DFT results

Within GGA-PBEsol, Cd2Mg2SeTe3 in No. 160 is found to have an E_form of -0.67 eV atom⁻¹.
LiCm7O12 in No. 148 was studied in r²SCAN, where its E_form equals -3.25 eV atom⁻¹.
the barium lanthanum nickel telluride BaLaNiTe3 in No. 63 was studied in r2SCAN+rVV10, where its E_form equals -1.43 eV atom⁻¹.
the copper mercury aluminum oxide CuHg3AlO5 in No. 4 was studied in r2SCAN+rVV10, where its E_form equals -1.20 eV atom⁻¹.
Pd2Si in P-62m was studied in GGA-PBE, where its E_form equals -0.69 eV atom⁻¹. When it is measured, the formation enthalpy is -240 kJ/mol, or -0.828 eV/atom (298 K).
Within r²SCAN, Ac (actinium) in No. 225 is found to have an E_form of 0.00 eV atom⁻¹.
Ti3Ir2NiGaSi2 in Amm2 was studied in GGA-PBEsol, where its E_form equals -0.82 eV atom⁻¹.
the gallium aluminum nitride GaAl4N5 in No. 160 was studied in GGA-PBEsol, where its E_form equals -1.32 eV atom⁻¹.
Within RPA@PBEsol, the cobalt copper arsenide CoCuAs in No. 216 (remark: doubtful: it includes the strain energy of another functional's geometry) is found to have an E_form of 0.08 eV atom⁻¹.
Within r²SCAN, Hf3TiSi4 in Pm is found to have an E_form of -0.83 eV atom⁻¹.
Within vdW-DF-C09, AuGa2AlSb4 in C2/m is found to have an E_form of 0.05 eV atom⁻¹.
the vanadium sulfide V5S4 in No. 87 was studied in GGA-PBEsol, where its E_form equals -1.06 eV atom⁻¹.